When Rh2ZnAl (Fm-3m, cubic) is calculated with PBEsol, the cell volume V is 209.5 Å³, the number of formula units Z is 4 and the volume per atom is 13.10 Å³.
When CsEuCl3 (cesium europium chloride) (Pnma, orthorhombic) is calculated with PBE, the cell volume V is 718.4 Å³ and the number of formula units Z is 4.
When TaAs (tantalum arsenide) (I41md, tetragonal) is calculated with optB88-vdW, the cell volume V (8 atoms) is 141.9 Å³ and the volume per atom is 17.74 Å³.
When Cs2InGaF6 (R-3m, rhombohedral) is calculated with r²SCAN+rVV10, the cell volume V (hexagonal axes) is 1204 Å³ and the number of formula units Z is 6.